DFT results

Formula; Method; Remark; Result
Si_(1−x)Ge_x (x = 40%) doped with 10^19.63 cm⁻³ Ga and grown at 900 °C; VASP (PBEsol); -; "log10 of the hole concentration in cm⁻³ 19.63; acceptor level above the valence band maximum 0.0249 eV; supersaturation Δμ -0.361 eV"
magnesium-doped CuGaO₂ with a dopant concentration of 10^20.15 cm⁻³, grown at 890 °C with anion and copper shares of 0.6 and 1 respectively; our DFT code (r2SCAN); -; "log10 of the hole concentration in cm⁻³ 19.71; log10(compensating charge concentration [cm^-3]) 14.34; supersaturation Δμ -0.683 eV"
MoS₂ doped to 10^19.6 cm⁻³ with tantalum, grown at 1000 °C in 10^−4 bar of hydrogen with the anion chemical potential a fraction 0.8 of the way from the anion-poor to the anion-rich limit, and subsequently annealed at 675 °C; HSE06 defect energies in mass action; hydrogen from H2 or its compound with the anion, whichever gives it the lower chemical potential; "log10 of the hole concentration in cm⁻³ 18.44; log10 of the solid solubility limit in atoms/cm³ 20.71; supersaturation Δμ -0.793 eV"
ZnTe containing 10^17.75 P atoms/cm³, grown at 1000 °C and anion richness 0.2 (0 = anion-poor, 1 = anion-rich); VASP (PBEsol with hybrid band edges); -; "log10 of the hole concentration in cm⁻³ 17.66; log10(compensating charge concentration [cm^-3]) 15.45; supersaturation Δμ -0.831 eV"
gallium-doped silicon grown at 1200 °C with a dopant concentration of 10^17 cm⁻³; VASP (PBEsol); -; "log10 of the hole concentration in cm⁻³ 16.99; supersaturation Δμ -1.27 eV"
CdTe containing 10^20.5 Cu atoms/cm³, grown at 900 °C and anion richness 1 (0 = anion-poor, 1 = anion-rich); HSE (33% exact exchange) defect energies in mass action; -; "log10 of the hole concentration in cm⁻³ 19.74; log10 of the solid solubility limit in atoms/cm³ 20.61; supersaturation Δμ -0.0166 eV"
sample of ZnTe grown at 625 °C (anion share 0.8) with 10^18.3 As and 10^17 Cl dopant atoms per cubic centimeter; VASP (PBEsol with hybrid band edges); -; "log10 of the hole concentration in cm⁻³ 17.97; log10 of the solid solubility limit in atoms/cm³ 17.57; supersaturation Δμ 0.247 eV"
gallium-doped germanium grown at 850 °C with a dopant concentration of 10^19.9 cm⁻³; VASP (PBEsol with hybrid band edges); -; "log10 of the hole concentration in cm⁻³ 19.90; log10(compensating charge concentration [cm^-3]) 12.66; log10 of the solid solubility limit in atoms/cm³ 20.63; supersaturation Δμ -0.475 eV"
GaP, doped with 10^18.7 cm⁻³ Mg, grown at 500 °C with anion share 0.5; our DFT code (r2SCAN); -; "log10 of the hole concentration in cm⁻³ 18.69; acceptor level above the valence band maximum 0.0392 eV; supersaturation Δμ 0.459 eV"
AlSb containing 10^20.15 Zn atoms/cm³, grown at 900 °C and anion richness 0.67 (0 = anion-poor, 1 = anion-rich); HSE (33% exact exchange) defect energies in mass action; -; "log10 of the hole concentration in cm⁻³ 20.14; supersaturation Δμ -0.0873 eV"
SnS doped to 10^18.1 cm⁻³ with potassium, grown at 700 °C in 10^−4 bar of hydrogen with the anion chemical potential a fraction 1 of the way from the anion-poor to the anion-rich limit, and subsequently annealed at 350 °C; VASP (PBEsol with hybrid band edges); hydrogen from H2 or its compound with the anion, whichever gives it the lower chemical potential; "log10 of the hole concentration in cm⁻³ 19.87; log10(compensating charge concentration [cm^-3]) 14.66"
boron-doped silicon with a dopant concentration of 10^20.31 cm⁻³, grown at 500 °C under a hydrogen partial pressure of 10^0 bar and subsequently annealed at 500 °C; VASP (PBEsol with hybrid band edges); -; "log10 of the hole concentration in cm⁻³ 20.29; log10(compensating charge concentration [cm^-3]) 12.24; supersaturation Δμ 0.776 eV"